DFT results

monoclinic Sc2B3N5 [P21, No. 4] was studied in r²SCAN, where its calculated minimum direct band gap equals 0.52 eV.
C10H8F3NO3S [P21] was studied in r²SCAN+rVV10, where its S NQCC (absolute value) equals 34.1 MHz and its max. NQR freq. (S) equals 17.4 MHz.
Within r²SCAN, tetragonal Ti5FeRh4 [P4/mmm, No. 123] is found to have an Im ε_inter at ħω = 0.5 eV of 75, an Im ε_inter at ħω = 0.75 eV of 59, an Im ε_inter at ħω = 1 eV of 37, an Im ε_inter at ħω = 1.25 eV of 33, an Im ε_inter at ħω = 1.5 eV of 27 and an Im ε_inter at ħω = 2 eV of 18.
rhombohedral ordered SnSe0.5S1.5 [R-3m, No. 166] was studied in r²SCAN+rVV10, where its layer exfoliation energy equals 15.4 meV/Å², its E_exf per atom equals 61 meV per atom and its E_exf (lower-energy stacking) equals 16.2 meV/Å².
Within r²SCAN, HfTiPd2 [P21/m] is found to have a theoretical density of 10.9 g cm⁻³.
monoclinic Ca2Mg3Pd2 [C2/m, No. 12] was studied in r²SCAN (remark: metallic, and in good metals electrons carry most of the heat), where its Pugh's ductility index (B/G) equals 2.18, its longitudinal wave speed c_L equals 4.59 km s⁻¹, its transverse wave speed c_T equals 2.45 km s⁻¹, its average elastic wave velocity v_m equals 2.74 km s⁻¹, its Debye characteristic temperature equals 287 K and its minimum lattice contribution to the thermal conductivity equals 0.66 W/m·K.
orthorhombic Mg8In3Sn2 [Cmmm, No. 65] was studied in r²SCAN, where its L* equals 85, its a* equals -1, its b* (CIELAB color) equals -5 and its chroma (C*_ab) equals 5.
Within r²SCAN+rVV10, tetragonal NiCoMoS4 [P-42m, No. 111] is found to have a theoretical density of 4.26 g cm⁻³, an energy relative to competing phases of 313 meV per atom, a cohesive energy E_c of 4.43 eV per atom and a density of states at the Fermi energy of 0.30 per eV per atom.
Within r²SCAN, hexagonal SrCdAsH [P63mc, No. 186] is found to have a cell volume per atom of 22.2 Å³ per atom.
a film of SrMg2Sb2(0001) [P-3m1] on MoO3(100) [Pnma] was studied in r²SCAN+rVV10 with HSE06 band edges, where its VBM of SrMg2Sb2 relative to MoO3 equals 3.02 eV and its CBM of SrMg2Sb2 relative to MoO3 equals 1.11 eV.
rhombohedral AsNi2GaO6 [R3, No. 146] was studied in CAM-B3LYP, where its calculated bandgap energy equals 6.26 eV.
orthorhombic AgBi2RuO8 [Cmmm, No. 65] was studied in HSE06, where its calculated bandgap energy equals 0.00 eV.
Within r²SCAN, rhombohedral ScNi3Al9 [R32, No. 155] is found to have an average Sc Bader charge of 1.45 e.
Within OFR2, a neutral Au vacancy (3-fold site) in trigonal Sr2Au6Ge3 [P31m, No. 157] (33 atoms per supercell, pure elements as reference) (remark: doubtful: it includes the strain energy of another functional's geometry) is found to have a formation enthalpy of 1.26 eV.
orthorhombic CrGeON [Pmc21, No. 26] was studied in r²SCAN, where its K_0 equals 42 GPa.
Sc2VTe5 [C2/m] was studied in r²SCAN+rVV10, where its theoretical density equals 5.70 g cm⁻³, its energy relative to competing phases equals 83 meV per atom, its cohesive energy E_c equals 4.26 eV per atom and its density of states at the Fermi energy equals 0.39 per eV per atom.
rhombohedral Sr2AuN [R-3m, No. 166] was studied in PET-OMat-S (machine-learned potential), where its lowest q = 0 optical phonon frequency ν_opt (minus sign if imaginary) equals 54.68 1/cm.
Within r²SCAN, Ag2ZnSiTe4 [I-42m] is found to have a cell volume per atom of 29.9 Å³ per atom.
Within r²SCAN, Cr3Ni2N [P4132] is found to have a cell volume per atom of 10.8 Å³ per atom.
C8H24F6N7NiP [P-1] was studied in r²SCAN+rVV10, where its elastic stiffness C11 equals 47.9 GPa, its elastic stiffness C12 equals 8.0 GPa, its elastic stiffness C13 equals 13.9 GPa, its elastic stiffness C22 equals 28.0 GPa, its elastic stiffness C23 equals 7.8 GPa and its elastic stiffness C33 equals 26.6 GPa.
Within HSE06 + spin-orbit coupling, electrons in Mg(ClO3)2·2H2O [P21/c] is found to have a Seebeck coefficient (1e+18 cm⁻³ doping, 600 K) of -763 μV/K, a Seebeck coefficient (1e+19 cm⁻³ doping, 600 K) of -564 μV/K, a Seebeck coefficient (1e+20 cm⁻³ doping, 600 K) of -368 μV/K and a Seebeck coefficient (1e+21 cm⁻³ doping, 600 K) of -184 μV/K.
Within HSE06, defect chalcopyrite CdGa2Se4(112) [I-4, No. 82] (Se-terminated, with 0.5 Se (out of 2 Se) and Se beneath, from the bulk band edges) is found to have a surface ionization potential (IP) of 7.02 eV.
Within r²SCAN, orthorhombic Ca2SnO4 [Pbam, No. 55] (temp. 600 K) is found to have a frequency ω at which the normalized cumulative κ_L reaches 50% of 87 1/cm and a frequency ω at which the normalized cumulative κ_L reaches 90% of 265 1/cm.
orthorhombic MoNiB [Pnma, No. 62] was studied in r²SCAN, where its (ρλ)_max (worst transport axis) equals 15.2 ×10⁻¹⁶ Ω m².
tetragonal Ti5AlSb2 [I4/mcm, No. 140] was studied in PBEsol, where its cell volume per atom equals 17.4 Å³ per atom.
Within r²SCAN+rVV10, LaPdBi [F-43m] is found to have a K_0 of 80 GPa.
Within r²SCAN, tetragonal MgSnMoO6 [P42nm, No. 102] is found to have a V_zz at the Mg nucleus of -0.55 ×10²¹ V/m², a quadrupole asymmetry parameter for magnesium of 0.47, a Mg NQCC (absolute value) of 2.65 MHz, a max. NQR freq. (Mg) of 0.764 MHz, a V_zz at the Sn nucleus of -2.91 ×10²¹ V/m² and a quadrupole asymmetry parameter for tin of 0.42.
trigonal BaSnP2Se8 [P-3, No. 147] was studied in r²SCAN+rVV10, where its phonon cut-off frequency ν_max equals 463 1/cm, its average phonon frequency equals 158 1/cm, its θ_D (from mean phonon frequency) equals 304 K, its max. phononic bandgap width equals 151 1/cm, its zero-point energy equals 29.5 meV per atom and its specific heat at constant volume at 298 K equals 0.293 kJ/(kg K).
tetragonal Ni5Ir2GaSi2 [P4/mbm, No. 127] was studied in r²SCAN, where its net spin moment with SOC equals 0.45 μB per formula unit.
Within r²SCAN+rVV10, monoclinic C14H8Cl4K2O5 [C2/c, No. 15] is found to have an elastic stiffness C44 of 7.7 GPa, an elastic stiffness C55 of 10.3 GPa, an elastic stiffness C66 of 4.7 GPa, an elastic stiffness C15 of 0.7 GPa, an elastic stiffness C25 of 0.5 GPa and an elastic stiffness C35 of 0.4 GPa.
monoclinic AlSbI6 [C2/m, No. 12] was studied in r²SCAN+rVV10, where its effective mass of electrons equals 1.10 m_e.
hexagonal KTaSe2 [P63/mmc, No. 194] was studied in optB88-vdW, where its Debye temperature from elastic wave velocities equals 284.2 K.